compound; space group; theory; result
UFeAl; Amm2; r2SCAN meta-GGA; "(ρλ)_max (worst transport axis) 27.5 ×10⁻¹⁶ Ω m²; transport spin polarisation -64 %"
CaMg3Zn3; P21/m; r2SCAN meta-GGA; (ρλ)_max (worst transport axis) 21.6 ×10⁻¹⁶ Ω m²
Sc2SnS; R3m; r2SCAN meta-GGA; (ρλ)_max (worst transport axis) 21.5 ×10⁻¹⁶ Ω m²
V8Ga2P; C2/m; r2SCAN meta-GGA; (ρλ)_max (worst transport axis) 53.2 ×10⁻¹⁶ Ω m²
ordered W0.8Mo0.2; I4/m; r2SCAN meta-GGA; (ρλ)_max (worst transport axis) 8.90 ×10⁻¹⁶ Ω m²
Co5ZnGe3; P63/mcm; r2SCAN meta-GGA; "(ρλ)_max (worst transport axis) 28.0 ×10⁻¹⁶ Ω m²; transport spin polarisation 72 %"
Cs2Rb3F6; C2/m; r2SCAN meta-GGA; "(ρλ)_max (worst transport axis) 519 ×10⁻¹⁶ Ω m²; transport spin polarisation -100 %"
Ag7Au5; C2/m; r2SCAN meta-GGA; (ρλ)_max (worst transport axis) 11.6 ×10⁻¹⁶ Ω m²
W2C; Pnnm; r2SCAN meta-GGA; (ρλ)_max (worst transport axis) 11.6 ×10⁻¹⁶ Ω m²
Ca3PdZn2; Pnma; r2SCAN meta-GGA; (ρλ)_max (worst transport axis) 28.8 ×10⁻¹⁶ Ω m²
PtGa2Al; Cmcm; r2SCAN meta-GGA; (ρλ)_max (worst transport axis) 18.0 ×10⁻¹⁶ Ω m²
Sc2NiRh; P4/mmm; r2SCAN meta-GGA; (ρλ)_max (worst transport axis) 13.1 ×10⁻¹⁶ Ω m²